Computed values

r²SCAN predicts that AuPd3 [#139] (-1.5% biaxial strain in the (100) plane) (remark: without LO-TO splitting) has a maximum zone-center phonon frequency (no LO-TO splitting) of 206 cm^-1.